AgCd (B2 (CsCl type), Pm-3m, 2 atoms per cell) by measurement -> volume of the conventional unit cell 36.76 Å³